First-principles data

* α-quartz GeO2 in P3121: DFT-PBEsol cell volume V (9 atoms) 122.8 Å³, volume per atom 13.64 Å³
* SrTaIr2Al in I-4m2: DFT-r2SCAN cell volume V (Z = 2) 200.8 Å³
* orthorhombic AlGaIn2Sb4 in Fmm2: MACE-MPA-0+D3(BJ) (machine-learned potential) cell volume V (64 atoms) 2020 Å³
* Be2SnSiN4 in Aem2: DFT (LDA) cell volume V 300.7 Å³, number of atoms in the cell 32
* rhombohedral B2In2P3Sb in R3m: DFT-PBEsol cell volume V (hexagonal axes, 24 atoms) 475.5 Å³
* monoclinic C5W6 in C2/m: DFT-PBEsol cell volume V 237.8 Å³, number of formula units Z 2
* hexagonal Mn2Ti in P63/mmc: BLYP cell volume V (12 atoms) 156.4 Å³
* LuCuNI in P3m1: DFT-PBEsol cell volume V (Z = 1) 78.07 Å³
* hexagonal As2Mg4Te in P-6m2: revPBE+D3(BJ) cell volume V 203.9 Å³, number of atoms in the cell 7
* SiSn in Iba2: PET-OMAD-S (machine-learned potential) cell volume V 387.1 Å³, number of formula units Z 8
* MgHg2Zn3S6 in P3m1: DFT-PBEsol cell volume V 260.4 Å³, number of formula units Z 1
* orthorhombic NbNi in Pmma: DFT-PBEsol cell volume V 55.09 Å³, number of atoms in the cell 4, volume per atom 13.77 Å³
* tetragonal CrO5Zr in P4/n: r2SCAN+rVV10 cell volume V (14 atoms) 187.6 Å³, volume per atom 13.40 Å³
* monoclinic Cu5PPt6 in C2/m: DFT-r2SCAN cell volume V (Z = 2) 322.1 Å³, volume per atom 13.42 Å³
* CoCuIn in P3m1: MACE-MPA-0 (machine-learned potential) cell volume V 43.78 Å³, number of atoms in the cell 3
* cubic Cd5Sr in F-43m: MS-PBEl cell volume V (24 atoms) 609.9 Å³